Computed values

K2AgSbS4 (#34) | r²SCAN+rVV10 | formation energy: -0.8 eV/atom
SrMnSi2O6 (#15), T = 600 K | r²SCAN+U | lattice thermal conductivity within one 100 nm grain (a): 2.0 W/(m K) | lattice thermal conductivity within one 100 nm grain (b): 1.7 W/(m K) | lattice thermal conductivity within one 100 nm grain (c): 3.3 W/(m K)
BaCaMgAsP (Cmc21) | r²SCAN+SOC (remark: The undoped crystal's own electrons and holes change the coefficient by 10 μV/K or more up to 10¹⁸ per cm³ at 900 K, and the second set's often at heavier doping and lower temperature too. Those values hang on the gap, and on giving electrons and holes the same relaxation time. r2SCAN usually makes a gap too narrow. HSE06 gives these bands a gap of 1.29 eV) | undoped Seebeck coefficient (a, 600 K): -736 μV/K | undoped Seebeck coefficient (a, 900 K): -529 μV/K | undoped Seebeck coefficient (b, 600 K): -388 μV/K | undoped Seebeck coefficient (b, 900 K): -286 μV/K | undoped Seebeck coefficient (c, 600 K): 526 μV/K | undoped Seebeck coefficient (c, 900 K): 351 μV/K
InAl3P4 (#215), O_P center, at the chemical potential limit most favorable to the defect | r²SCAN with HSE06 band edges (remark: further charges may be stable) | formation energy with Fermi level in mid gap: 2.64 eV
Ca2AuBi (#225) | DFT-HSE06 | theoretical band gap: 0.0 eV
TmScCr4Si4 (#123), double counting: fixed, bands: pbesol, kelvin: 600 | PBEsol+DMFT at 600 K with a fixed double counting (remark: 4f levels left out) | magnetic ions' share of the states at the poorer edge of the gap by DMFT, taken as 0 if there is no gap or a wide band sets it: 0.00 %
YZnSn (#194) | r²SCAN+SOC (remark: The undoped crystal's own electrons and holes change the coefficient by 10 μV/K or more up to 10²¹ per cm³ at 300 K, up to 10²¹ at 600 K and up to 10²¹ at 900 K, and the second set's often at heavier doping and lower temperature too. Those values, of which some even have their sign reversed, hang on the overlap, and on giving electrons and holes the same relaxation time. r2SCAN can close a real gap. HSE06 gives these bands no gap) | undoped Seebeck coefficient (a, 600 K): -16 μV/K | undoped Seebeck coefficient (a, 900 K): -19 μV/K | undoped Seebeck coefficient (c, 900 K): -63 μV/K
AuAlCr4S8 (#216) | DFT-r2SCAN | distance to the next valence band of its spin: 0.00 eV
Ti3InN (#221) | DFT-r2SCAN | bulk modulus: 154 GPa
ErPtBi (#216) | DFT-r2SCAN | elastic constant (C11): 163 GPa | elastic constant (C12): 71.3 GPa | elastic constant (C44): 48.7 GPa
Sc2Pt2InAl3 (#8) | DFT-r2SCAN | theoretical band gap: 0.0 eV
La3SbO3 (100) surface (#12), top layer O, then La2Sb | DFT-r2SCAN | outer atoms move out from slab middle (O): -0.14 Å
BiTa3S6 (P-62m), temperature: 300 | DFT-r2SCAN (remark: without scattering by electrons; metallic, and in good metals electrons carry most of the heat; the lattice part leaves out scattering by electrons, so may be too high) | lattice thermal conductivity in its best direction at 300 K by the Boltzmann equation in r2SCAN: 7.88 W/(m K) | mean lattice thermal conductivity with one isotope of each element at 300 K by the Boltzmann equation in r2SCAN: 5.99 W/(m K) | lattice thermal conductivity along a at 300 K by the Boltzmann equation in r2SCAN: 7.88 W/(m K) | lattice thermal conductivity along b at 300 K by the Boltzmann equation in r2SCAN: 7.88 W/(m K) | lattice thermal conductivity along c at 300 K by the Boltzmann equation in r2SCAN: 2.01 W/(m K)
LaFeNi3Cu (#187) | DFT-r2SCAN | absorption of a small sphere in water (400 to 700 nm): 15 μm²/μm³ | absorption of a small sphere in water (700 to 1350 nm): 3.9 μm²/μm³
Sc6TeO12 (#148) | DFT-r2SCAN | electronic permittivity: 4.34 | ionic permittivity: 13.5 | refractive index: 2.08 | birefringence: 0.039 | reflectance below the gap: 0.124 | electronic polarisability: 27.2 Å³ per formula unit
a-AlSiON (18.8 at.% Al, 18.8 at.% Si, 56.2 at.% O and 6.2 at.% N) | r²SCAN+rVV10 (remark: a learned potential made the glass; this method failed its lab check; its conductivities tend to be low) | Allen-Feldman thermal conductivity (100 K): 0.475 W/(m K) | Allen-Feldman thermal conductivity (150 K): 0.714 W/(m K) | Allen-Feldman thermal conductivity (200 K): 0.891 W/(m K) | Allen-Feldman thermal conductivity (250 K): 1.02 W/(m K) | Allen-Feldman thermal conductivity (400 K): 1.25 W/(m K) | Allen-Feldman thermal conductivity (500 K): 1.32 W/(m K)